Calculated properties

ordered K$_{1.25}$Na$_{0.75}$MoO$_{4}$ (P1), Nd dopant on a Na site, site at 0.72 0.38 0.59, multiplicity 1, Wyckoff letter a; r²SCAN with HSE06 band edges (remark: further charges may be stable; 4f levels left out); ε(+2/+1) − E$_{v}$ 4.52 eV; E$_{c}$ − ε(+2/+1) 1.36 eV; ε(+1/0) − E$_{v}$ 5.00 eV; E$_{c}$ − ε(+1/0) 0.88 eV
monoclinic yttrium orthoniobate, vacant O site, 8f lattice site located at 0.25, 0.47, 0.2; DD-RSH-CAM (remark: further charges may be stable); ε(+2/+1) − E$_{v}$ 3.93 eV; E$_{c}$ − ε(+2/+1) 2.46 eV; ε(+1/0) − E$_{v}$ 4.67 eV; E$_{c}$ − ε(+1/0) 1.72 eV; ε(0/-1) − E$_{v}$ 5.46 eV; E$_{c}$ − ε(0/-1) 0.94 eV
1T-ZrS2 (P-3m1), Nb on Zr's site; r²SCAN+rVV10 with HSE06 band edges; ε(+1/0) − E$_{v}$ 1.12 eV; E$_{c}$ − ε(+1/0) 0.56 eV; ε(0/-1) − E$_{v}$ 1.40 eV; E$_{c}$ − ε(0/-1) 0.28 eV
Nb$_{2}$PS$_{10}$ (P2$_{1}$2$_{1}$2), vacant S site, 4c site (0.17, 0.11, 0.6); DD-RSH-CAM (remark: From another starting structure this defect rearranged the whole cell, so a lower form exists, its energies are upper limits, and its levels may be wrong); ε(+1/0) − E$_{v}$ 0.32 eV; E$_{c}$ − ε(+1/0) 2.69 eV; ε(0/-1) − E$_{v}$ 2.55 eV; E$_{c}$ − ε(0/-1) 0.46 eV